Computed values

Crystal; Space group; Method; Remark; Magnetic moment [μB/formula unit]
Pt3Li; Cmmm; r2SCAN; -; 0.00
Sn6CoGd2; Cmmm; r2SCAN; -; 0.00
Nb4SiC3; P6_3/mmc; r2SCAN; -; 0.00
NiWO4; P2/c; r2SCAN+rVV10; not the ground state; 2.00
VHgLiO4; Cmcm; r2SCAN+rVV10; -; 0.00
Gd2Au2In; P4/mbm; r2SCAN; -; 14.98
EuNdON; P4/mmm; r2SCAN; 4f moments left out; 6.86
Ti5La4O2S12; Amm2; r2SCAN; -; 2.00
Al2AgMn; P4/mmm; r2SCAN; other calculations of this phase find no net moment; 2.68
CoPd; Cmmm; PBEsol; -; 2.16
Pd2AgAs6; Pca21; r2SCAN; -; 0.00
RuMn4Ge; Cmmm; r2SCAN; other calculations of this phase find no net moment; 11.30
Sc5Y2Cl10; C2/m; r2SCAN; -; 0.86
Ni4Pt; I4/m; LDA; -; 2.79
Fe2MgO4; Imma; AM05; -; 0.23
Mn2(SO4)3; R-3; r2SCAN+U; -; 0.00